B3 BeSe / r2SCAN meta-GGA / conventional cell volume (Z = 4) 137.5 Å³
monoclinic Ta3NbC4 (space group C2/m) / r2SCAN meta-GGA / conventional cell volume 178.8 Å³ / number of formula units Z 2
B11 TiAg / OFR2 / conventional cell volume (Z = 2) 67.00 Å³
rhombohedral Cr2S3 (space group R-3) / r2SCAN meta-GGA / conventional cell volume (hexagonal axes) 516.6 Å³ / number of formula units Z 6
trigonal SiGe7 (space group P3m1) / DFT-LDA / conventional cell volume 177.9 Å³ / number of formula units Z 1
orthorhombic Ta2CuCo3Ni2 (space group Cmmm) / HSE12s / conventional cell volume (16 atoms) 188.6 Å³ / volume per atom 11.78 Å³
monoclinic Rb2VO3 (space group C2/m) / r2SCAN+U / conventional cell volume 469.2 Å³ / number of formula units Z 4 / volume per atom 19.55 Å³
cubic NiGe (space group P213) / PET-OMAD-S (machine-learned potential) / conventional cell volume 101.1 Å³ / number of atoms in the cell 8 / volume per atom 12.64 Å³
KLiMgSe2 (space group I-4m2) / PET-OMAD-S (machine-learned potential) / conventional cell volume (10 atoms) 244.7 Å³ / volume per atom 24.47 Å³
rhombohedral MgSc2SiO6 (space group R-3) / r2SCAN meta-GGA / conventional cell volume (hexagonal axes, 30 atoms) 295.1 Å³
tetragonal AsVO4 (space group I41/a) / r2SCAN meta-GGA / conventional cell volume 256.1 Å³ / number of atoms in the cell 24
tetragonal TiTaCu (space group P4/nmm) / GAM / conventional cell volume 96.32 Å³ / number of atoms in the cell 6
orthorhombic K2NiAs2 (space group Cmcm) / PET-OMat-S (machine-learned potential) / conventional cell volume (20 atoms) 544.6 Å³
hexagonal IrCu (space group P63/mmc) / DFT (PBEsol) / conventional cell volume (4 atoms) 51.93 Å³ / volume per atom 12.98 Å³
Zr2ZnAl (space group Cmmm) / MS-PBEl / conventional cell volume (Z = 2) 150.7 Å³
L12 TiIr3 / DFT (PBEsol) / conventional cell volume (4 atoms) 56.37 Å³ / volume per atom 14.09 Å³
orthorhombic Nb3MoRu2 (space group Cmmm) / PET-MAD-S 1.6 (machine-learned potential) / conventional cell volume 194.0 Å³ / number of atoms in the cell 12
CaZnTi2O6 (space group P4/mmm) / DFT (PBE) / conventional cell volume 115.7 Å³ / number of atoms in the cell 10
tetragonal BaSrTiO4 (space group I4mm) / LDA+U / conventional cell volume (14 atoms) 195.4 Å³
Hg3ZnSTe3 (space group R3m) / MACE-MPA-0 (machine-learned potential) / conventional cell volume (hexagonal axes) 786.5 Å³ / number of formula units Z 3 / volume per atom 32.77 Å³
CoNi5Cu10 (space group Cmmm) / DFT (PBEsol) / conventional cell volume (Z = 2) 350.3 Å³ / volume per atom 10.95 Å³
monoclinic TiZr2SiO8 (space group C2/m) / MACE-MPA-0 (machine-learned potential) / conventional cell volume 269.5 Å³ / number of formula units Z 2
triclinic Ag2Zn2AlInSe6 (space group P1) / r2SCAN+D3(BJ)-ATM / conventional cell volume 297.0 Å³ / number of formula units Z 1
tetragonal Mg2LaCu2 (space group I4/mmm) / DFT (PBEsol) / conventional cell volume 204.6 Å³ / number of atoms in the cell 10 / volume per atom 20.46 Å³